Simulation summary

In2Ag2GeO6 [C2/m, monoclinic] by SCAN => conventional cell volume 320.3 Å³, number of atoms in the cell 22
B7N2P3As2 [R3m, rhombohedral] by PET-OMAD-S (machine-learned potential) => unit-cell volume (hexagonal axes, Z = 3) 443.0 Å³
Li-Bi compound LiBi2 [Cmcm, orthorhombic] by PBE => unit cell volume (12 atoms) 338.0 Å³
elpasolite Cs2KScCl6 [Fm-3m] by r2SCAN => cell volume 1301 Å³, number of formula units Z 4
BaMg3Ga2Ge2O10Cl2 [P-1] by HSE06 => conventional cell volume (Z = 1) 281.0 Å³, volume per atom 14.05 Å³
body-centered cubic wolfram by r2SCAN => unit cell volume (2 atoms) 31.82 Å³
HfPt2S3Se3 [P3m1] by SCAN+rVV10 => conventional cell volume (9 atoms) 188.7 Å³
PNO2F6 [C2/m, monoclinic] by SevenNet-l3i5+D3(BJ) (machine-learned potential) (remark: doubtful: it relaxed to a cell whose proportions differ from the given one's by over 8%) => unit cell volume (Z = 2) 244.4 Å³, volume per atom 12.22 Å³
SnCSi2O8 [P3, trigonal] by MACE-MPA-0+D3(BJ) (machine-learned potential) => unit cell volume 180.3 Å³, number of atoms in the cell 12, volume per atom 15.03 Å³
ordered Cd0.5Mg0.5S0.5Se0.5 [R3m, rhombohedral] by PET-OMat-S+D3(BJ) (machine-learned potential) => volume of the unit cell (hexagonal axes, 24 atoms) 610.0 Å³, volume per atom 25.42 Å³
hafnium arsenide (Hf5As4) [I4/m, tetragonal] by PBEsol => unit cell volume (Z = 2) 393.5 Å³
Ir-Al compound IrAl2 [P4/mmm, tetragonal] by RPBE => unit cell volume (Z = 1) 52.67 Å³, volume per atom 17.56 Å³
palladium tin lead germanide (Pd8SnPb3Ge4) [Cm, monoclinic] by PET-OMAD-S (machine-learned potential) => cell volume (32 atoms) 576.0 Å³
AlB3P3As [Pm, monoclinic] by LDA => cell volume 111.0 Å³, number of atoms in the cell 8
strontium iron oxide (SrFe4O8) [P-1, triclinic] by r²SCAN+U => cell volume (Z = 1) 179.8 Å³, volume per atom 13.83 Å³
thallium chloride (TlCl2) [I4_1/a, tetragonal] by r²SCAN+rVV10 => cell volume 732.7 Å³, number of formula units Z 8